monoclinic K₂Li₄LaAcAs₄ [C2/m]
functional: r2SCAN
conventional cell volume: 609.2 Å³
number of formula units Z: 2
volume per atom: 25.38 Å³

Fe6BeGa [P4/mmm]
functional: PBEsol
conventional cell volume: 86.00 Å³
number of atoms in the cell: 8
volume per atom: 10.75 Å³

triclinic Bi₂Sb₄O₈Te [P1̄]
functional: BEEF-vdW
conventional cell volume: 342.4 Å³
number of atoms in the cell: 15

chair graphane (CH)
functional: SevenNet-0+D3(BJ) (machine-learned potential)
conventional cell volume (4 atoms): 23.62 Å³

tetragonal MgY₂SiN₄ [I4̄2m]
functional: LDA
conventional cell volume: 223.0 Å³
number of atoms in the cell: 16

AgCuO [Cmme]
functional: MACE-MPA-0 (machine-learned potential)
remark: doubtful: it relaxed to a cell whose proportions differ from the given one's by over 8%
conventional cell volume: 189.2 Å³
number of formula units Z: 4

orthorhombic La₂YNi₂ [Cmmm]
functional: r2SCAN
conventional cell volume (Z = 2): 250.0 Å³

monoclinic CdIn₂Se₂Te₂ [C2]
functional: PBE
conventional cell volume (Z = 2): 470.2 Å³
volume per atom: 33.58 Å³